DFT results

orthorhombic AgZrNS (space group Pmmn) by DFT (r2SCAN) → total magnetic moment per formula unit 0.00 μB
TaCo4Cu (space group F-43m) by v2-sregTM → total magnetic moment per formula unit 3.63 μB